First-principles data

At the HSE06 hybrid DFT level, ZnKSeF (space group P6₃mc) shows a theoretical band gap E_g of 3.16 eV.